1. SrZr4Se8(01-12) slab (space group R-3m), terminated by 2 Se, with 2 Zr beneath and, on the other side, terminated by 2 Se, with SrZr2 beneath: r²SCAN+rVV10 mean specific surface energy 0.57 J m-2, directionally averaged mean tensile surface stress f 0.4 N/m
2. Ti2NbCN2(110) slab (space group I4/mmm), 8.6 Å film: r²SCAN γ_surf 1.5 J m-2
3. TaV6Mo5 (space group Cmmm): r²SCAN average atomic basin volume of tantalum from Bader analysis 17.3 Å3, average atomic basin volume of vanadium from Bader analysis 11.0 Å3, average atomic basin volume of molybdenum from Bader analysis 18.1 Å3
4. TiTa2Mo (space group P4/mmm): r²SCAN worst-axis ρ_0λ 15.0 ×10⁻¹⁶ Ω m²
5. YSc2Ga2N5 (space group R3m): GGA-PBEsol average electron effective mass 0.41 mₑ
6. AlCrGeO6 (space group P42nm), at 600 K: r²SCAN+U phonon thermal conductivity along the a axis 6.5 W/m-K, lattice thermal conductivity along the b axis 6.5 W/m-K, lattice thermal conductivity along the c axis 8.2 W/m-K
7. CeSnO4 (space group P4/mmm), -3% biaxial strain in the (001) plane: HSE lowest optical-branch frequency at the BZ center (negative for an imaginary mode) -296.6 1/cm
8. BaLaCuTe3 (space group Cmcm): r²SCAN crystallographic density D_x 5.90 g/cm³, formation energy with respect to competing phases -16 meV atom⁻¹, cohesive energy 4.31 eV/atom
9. GdFeCoSi2 (space group I-4m2): r²SCAN d_NN(Co–Si) 2.27 Å, d_NN(Fe–Si) 2.27 Å, d_NN(Gd–Si) 3.07 Å
10. Y2Ni2O7 (space group Fd-3m): r²SCAN+U shear modulus of elasticity 117 GPa, Young's modulus 295 GPa, Poisson ratio (ν) 0.26, crystallographic density D_x 5.73 g/cm³, bulk modulus B 207 GPa, universal elastic anisotropy (A_U) 0.06
11. YSc2ZrO (space group P4/mmm): r²SCAN CIE 1976 lightness 75, colour parameter a* 4, colour coordinate b* 0.00, CIELAB chroma C* 4
12. Ba4MgO5 (space group I4/m): GGA-PBEsol (remark: without LO-TO splitting) highest phonon wavenumber at q = 0 (without LO–TO splitting) 367 1/cm
13. ordered Mg0.5Cd0.5Se0.5S0.5 (space group P3m1): r²SCAN+rVV10 and r²SCAN (remark: signs depend on the cell's orientation) piezoelectric strain tensor component d15 -13.9 pC/N, piezoelectric strain tensor component d22 0.6 pC/N, piezoelectric strain tensor component d31 -5.0 pC/N, piezoelectric strain tensor component d33 10.3 pC/N
14. Y3PdNiCuAl3 (space group P-6): r²SCAN computed bandgap 0.0 eV
15. BaZnAlF7 (space group P21/c): r²SCAN C44 37.5 GPa, C55 36.2 GPa, C66 21.2 GPa, C15 13.7 GPa, C25 7.7 GPa, C35 4.3 GPa
16. Sr2VO3(PO4) (space group Cm): r²SCAN (remark: signs depend on the cell's orientation) SHG coefficient d11 9.38 pm/V, SHG coefficient d31 -2.11 pm/V, SHG coefficient d33 -0.46 pm/V, SHG coefficient d32 0.42 pm/V, SHG coefficient d13 0.23 pm/V, SHG coefficient d12 -0.04 pm/V
17. Ca7RhN6 (space group Ibam): r²SCAN effective electron mass in the a direction 4.5 mₑ, effective electron mass in the b direction 5.0 mₑ, effective mass of electrons along the crystallographic c axis 19 mₑ
18. Pd3Cu2Ag (space group P4/mmm): r²SCAN bulk elastic modulus 160 GPa
19. film of copper (111) [Fm-3m] on silver thiophosphate (100) [Pmn21]: r²SCAN+rVV10 shortest interatomic distance across the interface 2.24 Å, interface dipole potential -0.0874 eV
20. Ba3ZnO (space group Pm-3m): HSE V/N 33 Å³ per atom
21. Y6Rh5Cu (space group Cmmm): r²SCAN 4d orbital population per Y atom (occupied states) 2.0, mean energy of the filled yttrium 4d states measured from the Fermi level -2.48 eV, 4d orbital population per Rh atom (occupied states) 8.4, mean energy of the filled rhodium 4d states measured from the Fermi level -2.47 eV, 3d orbital population per Cu atom (occupied states) 9.7, mean energy of the filled copper 3d states measured from the Fermi level -3.27 eV
22. LiCrV(P2O7)2 (space group P1): r²SCAN+U site-resolved magnetic moment (Cr) 2.43 Bohr magnetons, site-resolved magnetic moment (V) 0.82 Bohr magnetons
23. Fe6Al5 (space group C2/m): r²SCAN d ln M/d ln V 0.77, bulk modulus B 138 GPa
24. Ag4CuF6 (space group P4/mnc): HSE magnitude of the largest Cu magnetic moment within atomic spheres 0.80 Bohr magnetons
25. CuPN2 (space group I-42d), interstitial Cu: r²SCAN with HSE06 band edges (remark: further charges may be stable) (1+/1-) CTL above the VBM 3.16 eV, (1+/1-) CTL below the CBM 0.13 eV
26. HfCr2Ga4 (space group I4/mmm): r²SCAN hafnium electric field gradient (V_zz) 12.1 ×10²¹ V/m², η_Q(Hf) 0.00, Hf quadrupolar coupling constant C_Q (absolute value) 983 MHz, highest ν_NQR(Hf) 211 MHz, chromium electric field gradient (V_zz) -1.63 ×10²¹ V/m², η_Q(Cr) 0.00
27. KSmP4O12 (space group C2/c): HSE high-frequency dielectric constant ε_∞ 2.52, refractive index 1.59, optical birefringence 0.009, sub-bandgap reflectance 0.052, electronic polarizability α_e 19.4 Å³ per formula unit
28. MgAuCuSn (space group F-43m), on the lattice of MgNiCuSn: HSE (remark: without LO-TO splitting) highest phonon wavenumber at q = 0 (without LO–TO splitting) 285 1/cm
29. C28H32N6 (space group P-1): r²SCAN+rVV10 shear modulus of elasticity 4.9 GPa, Young's modulus 12.7 GPa, Poisson ratio (ν) 0.31, crystallographic density D_x 1.27 g/cm³, bulk modulus B 11.1 GPa, universal elastic anisotropy (A_U) 7.0
30. Cr2CuC (space group Pmmn): GGA-PBEsol crystallographic density D_x 7.284 g/cm³, avg. NN distance r_NN 2.032 Å, a 2.727 Å, lattice parameter b 3.881 Å, unit-cell parameter c 7.734 Å, average distance from C to its 6 nearest neighbors 1.923 Å
31. gadolinium titanate (110) [Fd-3m]/germanium (110) [Fd-3m] stack: r²SCAN+rVV10 with HSE06 band edges (remark: 4f levels left out) barrier height for holes going from the film to the substrate -3.67 eV, barrier height for electrons going from the substrate to the film 0.153 eV
32. Fe4NiPd3 (space group C2/m): r²SCAN average atomic basin volume of iron from Bader analysis 11.5 Å3, average atomic basin volume of nickel from Bader analysis 11.9 Å3, average atomic basin volume of palladium from Bader analysis 15.7 Å3